{"compound": "Sr2MgMoO6", "space_group": "I4/m", "method": "PET-OMat-S (machine-learned potential)", "unit cell volume [Å³]": 253.6, "number of formula units Z": 2, "volume per atom [Å³]": 12.68}
{"compound": "cubic Mn2VSi", "space_group": "F-43m, cubic", "method": "DFT-PBEsol", "remark": "doubtful", "unit cell volume (Z = 4) [Å³]": 182.4}
{"compound": "monoclinic KI5O13", "space_group": "C2, monoclinic", "method": "r2SCAN+rVV10", "unit cell volume [Å³]": 593.6, "number of formula units Z": 2, "volume per atom [Å³]": 15.62}
{"compound": "rhombohedral LuAgMgS3", "space_group": "R3m, rhombohedral", "method": "DFT-PBEsol", "unit cell volume (hexagonal axes) [Å³]": 732.2, "number of atoms in the cell": 36, "volume per atom [Å³]": 20.34}
{"compound": "monoclinic Sr2MgZr3N6", "space_group": "C2/m, monoclinic", "method": "DFT-PBEsol", "unit cell volume [Å³]": 324.5, "number of atoms in the cell": 24}
{"compound": "tetragonal HfWO5", "space_group": "I4mm, tetragonal", "method": "CHGNet 0.3.0 (machine-learned potential)", "unit cell volume [Å³]": 273.0, "number of formula units Z": 2}
{"compound": "Mg2Sc2Te5", "space_group": "C2/c", "method": "r2SCAN+rVV10", "unit cell volume [Å³]": 1012, "number of formula units Z": 4}
{"compound": "rhombohedral ZrAlFe3Co", "space_group": "R3m, rhombohedral", "method": "PET-OMat-S (machine-learned potential)", "remark": "not the ground state", "unit cell volume (hexagonal axes) [Å³]": 237.6, "number of atoms in the cell": 18}
{"compound": "PrAsTe", "space_group": "Pnma", "method": "DFT-HSE06", "unit cell volume (12 atoms) [Å³]": 330.8, "volume per atom [Å³]": 27.57}
{"compound": "rhombohedral KRbSn2O3", "space_group": "R-3m, rhombohedral", "method": "MACE-MPA-0 (machine-learned potential)", "unit cell volume (hexagonal axes) [Å³]": 514.8, "number of atoms in the cell": 21, "volume per atom [Å³]": 24.52}
{"compound": "Pb2SnSe2Te", "space_group": "Imm2", "method": "PET-MAD-S 1.6 (machine-learned potential)", "unit cell volume [Å³]": 369.9, "number of atoms in the cell": 12, "volume per atom [Å³]": 30.82}
{"compound": "monoclinic Ge3SiO8", "space_group": "P2/m, monoclinic", "method": "DFT-PBEsol", "unit cell volume [Å³]": 109.1, "number of formula units Z": 1}
{"compound": "Ag2ClI", "space_group": "R-3m", "method": "PET-OMat-S (machine-learned potential)", "unit cell volume (hexagonal axes, 12 atoms) [Å³]": 306.8, "volume per atom [Å³]": 25.57}
{"compound": "rhombohedral NiMn2Cr2Se6", "space_group": "R-3, rhombohedral", "method": "DFT-r2SCAN", "unit cell volume (hexagonal axes) [Å³]": 645.1, "number of atoms in the cell": 33}
{"compound": "TiNb2", "space_group": "Cmmm", "method": "DFT-PBEsol", "unit cell volume (12 atoms) [Å³]": 205.2, "volume per atom [Å³]": 17.10}
{"compound": "monoclinic Sr2MgTeO6", "space_group": "C2/m, monoclinic", "method": "MACE-MPA-0+D3(BJ) (machine-learned potential)", "unit cell volume (Z = 2) [Å³]": 251.7}
{"compound": "tetragonal MgCd4STe4", "space_group": "I-4m2, tetragonal", "method": "DFT-PBEsol", "unit cell volume [Å³]": 639.4, "number of atoms in the cell": 20}
{"compound": "rhombohedral BaGa2P2O7", "space_group": "R32, rhombohedral", "method": "SevenNet-l3i5 (machine-learned potential)", "remark": "doubtful: the cell's symmetry or starting geometry may have kept it from a lower structure", "unit cell volume (hexagonal axes) [Å³]": 638.2, "number of formula units Z": 3}
{"compound": "orthorhombic Cd2SnSiAs4", "space_group": "Aem2, orthorhombic", "method": "DFT-r2SCAN", "unit cell volume [Å³]": 839.1, "number of formula units Z": 4, "volume per atom [Å³]": 26.22}
{"compound": "tetragonal LiAgAl2", "space_group": "P4/mmm, tetragonal", "method": "DFT-PBEsol", "unit cell volume (Z = 1) [Å³]": 61.98}
{"compound": "tetragonal BaLa2NiO5", "space_group": "I4/mcm, tetragonal", "method": "DFT-PBE", "unit cell volume (36 atoms) [Å³]": 557.3}
{"compound": "trigonal MgZn7S8", "space_group": "P3m1, trigonal", "method": "DFT (LDA)", "unit cell volume [Å³]": 310.1, "number of formula units Z": 1}
{"compound": "Pd3Co2", "space_group": "Cmmm", "method": "DFT-r2SCAN", "unit cell volume [Å³]": 135.3, "number of formula units Z": 2}
{"compound": "tetragonal Na2PdH4", "space_group": "I4/mmm, tetragonal", "method": "DFT-r2SCAN", "unit cell volume (Z = 2) [Å³]": 179.8}